Calculated properties

Calculations on a (101)-oriented Bi2ZnBa surface (space group I4/mmm, No. 139) (top layer Bi, then Bi and Zn and, on the other side, top layer Bi, then Zn) with r2SCAN+rVV10 yield a mean surface energy γ of 0.56 J/m2 and a mean direction-averaged surface stress (tensile positive) of 0.7 N/m.
Calculations on the (111) surface of Sc3GaC (space group Pm-3m) (ending in C over Sc3Ga and, on the other side, ending in Sc3Ga over C) with DFT-r2SCAN yield a mean surface energy γ of 2.31 J/m2 and a mean direction-averaged surface stress (tensile positive) of 0.1 N/m.
Calculations on a (010)-oriented InNb4Ti surface (space group Cmmm, No. 65) (top layer TiIn, then Nb and, on the other side, top layer Nb, then Nb and Nb) with DFT-r2SCAN yield a mean surface energy γ of 1.74 J/m2 and a mean direction-averaged surface stress (tensile positive) of 2.3 N/m.
With DFT-r2SCAN, we obtain for a (0001)-oriented AlB2-type ytterbium diboride surface (top layer 2 B, then Yb and, on the other side, top layer Yb, then 2 B) a mean surface energy γ of 2.77 J/m2 and a mean direction-averaged surface stress (tensile positive) of 1.8 N/m.